Simulation summary

sarcopside-type Ni3(PO4)2 in P21/c was studied in derived from the RPA on the spins' coupling (on r2SCAN+U's orbitals) (remark: too small to rank the orders), where its EFM − E_AFM for the lowest antiparallel configuration (RPA) equals 2.7 meV per magnetic atom.